Computed values

SrCaN4 [C2] was studied in r2SCAN, where its log moment slope with log volume equals 1.18 and its hydrostatic bulk modulus equals 68.3 GPa.